Simulation summary

Calculations on Gd2Mo2O7 (I4_1/a) with r2SCAN+U yield a total magnetic moment of 18.00 μB/formula unit.
With r2SCAN+rVV10, we obtain for Sc2Mg2Ni (I4/mmm) a total magnetic moment of 0.00 μB/formula unit.